At the revTPSS level, Sr2CaLaIr in P4/mmm shows a density of states within about 0.2 eV of the Fermi level of 0.726 states/eV per atom.

According to HLE17, TiNbNi2Zn2 in P-3m1, #164 (ε_biax = +1.5% in the (0001) plane) has a density of states within about 0.2 eV of the Fermi level of 0.670 states/eV per atom.

According to PBEsol+SOC, Ti3NbCu2 in P4/mmm, #123 has a density of states within about 0.2 eV of the Fermi level of 1.485 states/eV per atom.

According to DFT (PBEsol), the (0001) Ni6Ga8Al surface in R-3, #148 (9.7 Å thick layer) (remark: doubtful) has a density of states within about 0.2 eV of the Fermi level of 0.390 states/eV per atom.